Computed values

According to HSE, KO (110) in Cmce, no. 64 (4.8 Å thick) has a calculated min. direct gap of 2.262 eV. At the r²SCAN with HSE06 band edges level, a Tl-on-K antisite defect in KTlO2 in R-3m, no. 166 (remark: further charges may be stable) shows a zero-phonon line for hole capture in charge state 0 of 1.39 eV, a reorganization energy for hole capture by the q = 0 defect of 0.56 eV, a mean phonon energy of the q → q + 1 hole-capture transition with q = 0 of 35 meV, a lower bound to the Huang-Rhys S factor for hole capture at a centre in charge state 0 of 16.1, a classical barrier height E_b for nonradiative h⁺ capture at q = 0 of 0.31 eV and a PL band maximum ħω_max for radiative capture of a VBM hole in charge state 0 of 0.83 eV.